DFT results

compound  symmetry  method  result
Ag₅Pd  P2/m  r²SCAN  unit cell volume 100.9 Å³; number of atoms in the cell 6
Hf₂NZn  P6₃/mmc  DFT-LDA  conventional cell volume (8 atoms) 118.8 Å³
S₂Ta  P2₁/c  r²SCAN  conventional cell volume 243.8 Å³; number of atoms in the cell 12
Hg2S  Pn-3m  r²SCAN  volume of the unit cell 222.8 Å³; number of formula units Z 2
AlLuO₃  Imma  MACE-MPA-0 (machine-learned potential)  unit cell volume (Z = 4) 201.4 Å³
Ba3AlO4Cl  I4/mcm  r²SCAN  volume of the conventional unit cell 681.8 Å³; number of formula units Z 4
HfO₆Pb₂Ti  Pmm2  PET-MAD-S 1.6 (machine-learned potential)  unit cell volume 136.1 Å³; number of formula units Z 1; volume per atom 13.61 Å³
AlGa₄P₅  Imm2  GGA-PBE  volume of the conventional unit cell 417.1 Å³; number of formula units Z 2
AuIn₂Sr₈  C2/m  r²SCAN  conventional cell volume (Z = 2) 875.2 Å³
CsP₂Sb  Fd3̄m  DFT-LDA  volume of the conventional unit cell (32 atoms) 1444 Å³
Au₆Cs₄S₅  P31m  PW91  volume of the unit cell (15 atoms) 519.0 Å³; volume per atom 34.60 Å³
Cs₃FeMo₂O₂₄S₆  P3̄  r²SCAN+U  conventional cell volume (Z = 1) 567.7 Å³
Cs2SnCl4Br2  I4/mmm  HSE  cell volume V (18 atoms) 635.9 Å³
CsDyTe₃Zn  Cmcm  HSEsol  unit cell volume 846.5 Å³; number of atoms in the cell 24; volume per atom 35.27 Å³
GaIn₃NSb₃  Pm  GGA-PBEsol  volume of the conventional unit cell (Z = 1) 217.0 Å³
Pd₂Sc₂Zn  C2/m  SOGGA  unit cell volume 174.9 Å³; number of atoms in the cell 10; volume per atom 17.49 Å³